Task: estimate the r2SCAN result for a-Fe₀.₅₇B₀.₂Hf₀.₁₃Zr₀.₁ (remark: a learned potential made the glass; this method failed its lab check).
Answer: lattice thermal conductivity at 300 K 0.58 W/(m·K)

Task: estimate the r2SCAN result for amorphous Fe55Co34B11 (remark: a learned potential made the glass; this method failed its lab check).
Answer: lattice thermal conductivity at 300 K 0.96 W/(m·K)

Q: What does r2SCAN give for a-Co₀.₆₅B₀.₁₉Nb₀.₁₆ (remark: a learned potential made the glass; this method failed its lab check)?
A: The lattice thermal conductivity at 300 K is 0.84 W/(m·K).

Q: What does r2SCAN give for a-Fe₀.₆₃Co₀.₂₆P₀.₁₁ (remark: a learned potential made the glass; this method failed its lab check)?
A: The lattice thermal conductivity at 300 K is 0.96 W/(m·K).